Crystal	Space group	Case	measured	Theory	Remark	Result
Cu2SiTe3	Cc	interstitial Cu	-	r2SCAN+rVV10 with HSE06 band edges	further charges may be stable	E(−/+) - E_VBM 0.74 eV; E_CBM - E(−/+) 0.13 eV
Sc3Hf3NbN8	R-3m	-	-	r²SCAN	-	DOS at EF 0.16 per eV per atom
YOsH5	No. 63	-	-	r²SCAN	-	theoretical Eg (direct) 1.86 eV; theoretical band gap with SOC 1.66 eV
Sm-type holmium	-	-	-	r²SCAN	-	volume-normalised absorption cross-section of a small spherical particle in water over 400–700 nm 17 μm²/μm³; volume-normalised absorption cross-section of a small spherical particle in water over 700–1350 nm 5.1 μm²/μm³
LiAlMo2O8	P-1	-	-	r²SCAN	-	C11 175 GPa; C12 58.5 GPa; C13 41.1 GPa; C22 175 GPa; C23 52.4 GPa; C33 86.1 GPa
Zr3Au4Al2	No. 12	-	-	r²SCAN	-	shear modulus μ 58.4 GPa; elastic modulus (E) 153 GPa; negative ratio of transverse to axial strain 0.31; ρ 11.3 g cm⁻³; K 130 GPa; Ranganathan–Ostoja-Starzewski anisotropy index 0.52
ordered Sn0.25Ge0.75	No. 115	+0.5% biaxial strain in the (001) plane	-	GFN1-xTB (tight binding)	-	average volume per atom 26.2 Å³/atom
Na3Sc3CrSe8	No. 166	-	-	r²SCAN	-	mean Bader basin volume V_Bader of Na 9.5 Å3; mean Bader basin volume V_Bader of Sc 10.6 Å3; mean Bader basin volume V_Bader of Cr 11.0 Å3; mean Bader basin volume V_Bader of Se 35.2 Å3
Cu2RhTeO6	P-1	-	-	r²SCAN	-	n-type DOS effective mass 3.7 mₑ; conduction band effective density of states Nc at 300 K 1.8e+20 cm⁻³; spacing of the two lowest conduction bands in the spin channel of the CBM 0.06 eV; separation between Ec↑ and Ec↓ 0.57 eV; mh* 4.9 mₑ; valence-band density-of-states effective mass 4.9 mₑ
DyOs2Si2	No. 139	-	-	r²SCAN	-	L* value 67; redness (a*) 2; CIE 1976 b* coordinate 1; C*ab 2
La6NSe3S2	No. 12	-	-	PET-OMAD-S (machine-learned potential)	-	frequency of the lowest Γ-point optical mode (negative values denote imaginary frequencies) 56.10 1/cm
MgCdV2O7	No. 5	-	-	r²SCAN	-	ρ 4.056 g cm⁻³; average nearest-neighbor distance 1.785 Å; lattice parameter along the a axis 6.906 Å; b 8.679 Å; unit-cell edge length c 4.923 Å; interaxial angle β in the conventional cell 103.4 °
Cd(C2H6OS)2(SCN)2	No. 2	-	-	r2SCAN+rVV10	-	theoretical VBM–CBM gap 4.36 eV
stibnite-type BiSbSe3	-	hydrogen in an interstitial position (H_i), in the growth that favours it most	-	r2SCAN+rVV10 with HSE06 band edges	-	formation energy E_f of the defect with charge +1 for a Fermi level at the top of the valence band 0.28 eV; formation energy E_f of the defect with charge -1 for a Fermi level at the top of the valence band 2.42 eV
BaCo2GeO6	No. 4	-	-	r2SCAN+U	the magnetic order is undecided	maximum on-site magnetic moment 2.79 μB; saturation magnetic polarisation Js 0.28 T; energy change from FM to the most stable non-FM ordering -183 meV per magnetic atom
WO3 (tungsten(VI) oxide)	No. 19	(100)-oriented surface, top layer W, then O, from the bulk band edges	WO3 (P21/c): surface electron affinity = 6.4 eV	HSE06	-	CBM depth below vacuum 6.34 eV
FeNb2O6 (iron(II) niobate)	No. 12	-	FeNb2O6 (columbite, Pbcn): band gap = 2.08 eV (Fe2+ to Nb5+ charge transfer)	HISS	-	theoretical VBM–CBM gap 4.20 eV
alpha-calcium chromite	-	at 300 K	-	r2SCAN+U	-	intragrain lattice thermal conductivity along a for a grain size of 100 nm 14 W/mK; b-axis κph within one 100 nm crystallite 6.1 W/mK; lattice contribution to the thermal conductivity along c within one grain of size 100 nm 14 W/mK
K5Co2O4	P-1	-	-	r²SCAN	-	magnetization M 0.00 μ_B/atom
MgSb5	No. 193	-	-	r2SCAN+rVV10	-	magnetization M 0.00 μ_B/atom
Y2CClF	R3m	-	-	r2SCAN+rVV10	-	theoretical VBM–CBM gap 1.40 eV
La3RhAl3Ge2	No. 189	-	-	r²SCAN	-	C11 110 GPa; C12 52.4 GPa; C13 60.6 GPa; C33 164 GPa; C44 73.8 GPa
ordered CdS0.2Te0.8	No. 119	-	-	HSE06	-	theoretical Eg^dir 1.446 eV
MgIn2S4 (magnesium indium sulfide)	No. 227	antisite indium on the sulfur sublattice (In_S)	-	r2SCAN with HSE06 band edges	-	E(+/3+) - E_VBM 2.17 eV; E_CBM - E(+/3+) 0.58 eV; E(−/+) - E_VBM 2.34 eV; E_CBM - E(−/+) 0.41 eV; E(2−/−) - E_VBM 2.71 eV; E_CBM - E(2−/−) 0.04 eV